r2SCAN+U gives NaBa7Fe2Ti3Nb3O24 [R3m, no. 160] a volume of the conventional unit cell (hexagonal axes, 120 atoms) of 1574 Å³.
DFT-r2SCAN predicts that Fe2SiS4 [Pnma, no. 62] has a conventional cell volume (28 atoms) of 509.6 Å³.
DFT-r2SCAN predicts that La2Sc3Pt4 [P21/c] has a unit cell volume of 395.3 Å³, a number of atoms in the cell of 18 and a volume per atom of 21.96 Å³.
DFT-r2SCAN gives the scandium titanium nitride Sc2Ti2N3 [R-3m, no. 166] a cell volume V (hexagonal axes, Z = 3) of 248.0 Å³.
r2SCAN+U predicts that the potassium titanium fluoride KTi2F6 [P-1, no. 2] has a unit cell volume (Z = 5) of 671.4 Å³ and a volume per atom of 14.92 Å³.
DFT-r2SCAN predicts that KTm2PS2 [P-3m1] has a conventional cell volume of 143.4 Å³, a number of formula units Z of 1 and a volume per atom of 23.90 Å³.
SevenNet-l3i5 (machine-learned potential) gives ordered ZnSe0.5Te0.5 [Pmn21, no. 31] a unit cell volume (8 atoms) of 212.7 Å³ and a volume per atom of 26.59 Å³.
DFT (LDA) predicts that CaNaSCl [R3m, no. 160] has a volume of the unit cell (hexagonal axes) of 271.6 Å³ and a number of atoms in the cell of 12.
DFT-HSE06 gives Ba2Ca2SiGeO8 [Pm] a volume of the conventional unit cell of 220.6 Å³, a number of formula units Z of 1 and a volume per atom of 15.76 Å³.
DFT-HSE06 gives the sodium beryllium aluminum phosphide NaBeAlP2 [P3m1, no. 156] a unit cell volume (Z = 1) of 89.75 Å³.
DFT-PBEsol gives the ruthenium palladium silicide RuPdSi2 [P21, no. 4] a unit cell volume (8 atoms) of 105.0 Å³.
EAM (force field) gives the Pd-Ni compound PdNi3 [Pmmm, no. 47] a unit cell volume (Z = 1) of 48.15 Å³ and a volume per atom of 12.04 Å³.
DFT-PBEsol predicts that the Ru-Ni-Cu compound Ru2Ni2Cu [C2/m, no. 12] has a volume of the unit cell of 118.9 Å³ and a number of formula units Z of 2.
r2SCAN+SOC gives L10 VRh a cell volume V of 26.79 Å³, a number of atoms in the cell of 2 and a volume per atom of 13.40 Å³.
DFT-r2SCAN gives the hafnium boride Hf2B [P63/mmc, no. 194] a cell volume V (12 atoms) of 194.3 Å³ and a volume per atom of 16.19 Å³.
SevenNet-0 (machine-learned potential) predicts that the Hf-Zr-W-Mo compound HfZrW2Mo2 [Imm2, no. 44] has a cell volume of 222.0 Å³ and a number of formula units Z of 2.
DFT-r2SCAN gives the beryllium tungsten oxide BeWO4 [P3121, no. 152] a cell volume of 262.1 Å³, a number of atoms in the cell of 18 and a volume per atom of 14.56 Å³.
DFT-r2SCAN gives the sodium thallium sulfide NaTlS2 [P63/mmc, no. 194] a volume of the unit cell of 181.1 Å³ and a number of formula units Z of 2.
r2SCAN+SOC gives HfTe [I41md] a unit cell volume of 187.7 Å³ and a number of atoms in the cell of 8.
DFT-PBEsol predicts that Ga3P2As [I-4m2, no. 119] has a cell volume V of 251.0 Å³, a number of atoms in the cell of 12 and a volume per atom of 20.92 Å³.
PET-OMAD-S (machine-learned potential) predicts that Ca4NPTe [Cmcm] has a cell volume V of 656.7 Å³ and a number of formula units Z of 4.
DFT-PBE gives the potassium lanthanum hafnium oxide KLaHf2O6 [P4/mmm, no. 123] a conventional cell volume of 141.7 Å³, a number of atoms in the cell of 10 and a volume per atom of 14.17 Å³.
rVV10 predicts that thiospinel CuV2S4 has a cell volume V of 972.7 Å³ and a number of formula units Z of 8.
DFT-r2SCAN gives the Sc-Zn-Sn compound Sc2Zn5Sn [Cmcm, no. 63] a unit cell volume (32 atoms) of 568.6 Å³.